At the r2SCAN level, ordered Hf0.75Zr0.25O2 (P-1) shows an electron-phonon contribution to the band gap temperature coefficient at 300 K (fixed lattice) of -0.48 meV/K, a band gap ZPR at fixed lattice parameters of -482 meV and a vibrational correction to the static bandgap at 300 K without lattice expansion of -554 meV.

According to r2SCAN, K3 O6 Sb2 Sc1 (P-3m1) has a K root mean square displacement (1D RMSD) at 298 K of 0.113 Å, a Sc root mean square displacement (1D RMSD) at 298 K of 0.079 Å, a Sb root mean square displacement (1D RMSD) at 298 K of 0.077 Å and an O root mean square displacement (1D RMSD) at 298 K of 0.114 Å.

According to r²SCAN+rVV10 and r²SCAN, Ag3TaSe2S2 (Cmm2) has an electron Fröhlich coupling constant of 0.226, an Eb (electron polaron) of 6.8 meV, an electron polaron effective mass of 0.57 m_0, a Fröhlich coupling constant α for holes of 0.262, a hole polaron binding energy of 7.9 meV and a hole effective mass including the polaron correction of 0.74 m_0.

At the r2SCAN level, K1 La1 O12 P4 (P21) (300 K) shows a b-axis κph within one 100 nm crystallite of 0.67 W/mK.

According to MS1, AgSeF6 (Fm-3m) has a cell volume per atom of 18 Å³ per atom.

According to r2SCAN, Cd8 S3 Se1 Te4 (Pm) (external pressure of 4 GPa) has a calculated lowest direct bandgap of 0.497 eV.

According to r²SCAN with HSE06 band edges, a S substitutional on O in Rh2O3(II)-type In2O3 (crystallographic site 8d, x/a = 0.15, y/b = 0.39, z/c = 0.4) (remark: further charges may be stable) has a zero-phonon energy for electron capture at a centre of charge +1 of 1.37 eV, a lattice relaxation energy for electron capture by the +1 charge state of 0.72 eV, a mean energy of the phonons coupled to electron capture by a center of charge +1 of 47 meV, a HR factor S, lower limit (e⁻ capture, charge state +1) of 15.4, a classical barrier for nonradiative electron capture in the +1 charge state of 0.14 eV and a PL band maximum ħω_max for radiative capture of a CBM electron in charge state +1 of 0.64 eV.

At the DD-RSH-CAM level, a C-site vacancy in C9H7NO4Zn (C2/c) (8f lattice site located at 0.22, 0.28, 0.77) (remark: further charges may be stable) shows a (+2/0) thermodynamic transition level above the valence band edge of 2.79 eV, a (+2/0) thermodynamic transition level below the conduction band edge of 3.60 eV, a (0/-2) thermodynamic transition level above the valence band edge of 6.03 eV and a (0/-2) thermodynamic transition level below the conduction band edge of 0.36 eV.

According to r2SCAN, VSbO4 (I41md) (at 300 K) has a phonon thermal conductivity along the a axis of 29 W/mK, a κ_lat (b axis) of 29 W/mK and a lattice part of the thermal conductivity along c of 35 W/mK.

At the r²SCAN+rVV10 with HSE06 band edges level, a Cl substitutional on S in S2 Ti1 (R-3m) shows a (+1/0) thermodynamic transition level above the valence band edge of 0.65 eV and a (+1/0) thermodynamic transition level below the conduction band edge of 0.00 eV.

At the r2SCAN level, As2 Bi2 Hf3 Zr1 (P3m1) (remark: metallic, and in good metals electrons carry most of the heat) shows a Pugh's ratio B/G of 1.87, a vl of 4.17 km s⁻¹, a transverse elastic wave velocity vt of 2.33 km s⁻¹, a vm of 2.60 km s⁻¹, a ΘD of 273 K and a lower limit of lattice thermal conductivity of 0.62 W/mK.

According to r²SCAN+U, F5 O1 V2 (P1) has a NV (300 K) of 9.5e+20 cm^-3, a splitting between the top valence band and the next same-spin band of 0.02 eV and a depth of the opposite-spin valence-band top below the VBM of 0.05 eV.